Simulation summary

* TiGe2O6 (P-31m), temperature: 300: Boltzmann equation in PET-MAD, on a structure that the potential relaxed and DFT didn't MLIP-BTE ⟨κ_lat⟩ at 300 K 11.71 W m⁻¹ K⁻¹, MLIP-BTE lattice thermal conductivity κ_L in the best-conducting direction at 300 K 11.87 W m⁻¹ K⁻¹, lattice contribution to the thermal conductivity at 300 K, minimized over direction (Boltzmann equation, ML interatomic potential) 11.39 W m⁻¹ K⁻¹, max-to-min anisotropy ratio of the phonon thermal conductivity at 300 K from BTE calculations with a machine-learned force field 1.04, average isotopically pure lattice thermal conductivity at 300 K (BTE, machine-learning potential) 11.94 W m⁻¹ K⁻¹, average phonon broadening relative to mode frequency at 300 K from the BTE with a machine-learning force field 1.69 %
* hexagonal Zn2W3O8 (P63mc), temperature: 300: Boltzmann equation in PET-MAD, on a structure that the potential relaxed and DFT didn't MLIP-BTE ⟨κ_lat⟩ at 300 K 12.39 W m⁻¹ K⁻¹, MLIP-BTE lattice thermal conductivity κ_L in the best-conducting direction at 300 K 14.82 W m⁻¹ K⁻¹, lattice contribution to the thermal conductivity at 300 K, minimized over direction (Boltzmann equation, ML interatomic potential) 7.52 W m⁻¹ K⁻¹, max-to-min anisotropy ratio of the phonon thermal conductivity at 300 K from BTE calculations with a machine-learned force field 1.97, average isotopically pure lattice thermal conductivity at 300 K (BTE, machine-learning potential) 12.66 W m⁻¹ K⁻¹, average phonon broadening relative to mode frequency at 300 K from the BTE with a machine-learning force field 1.00 %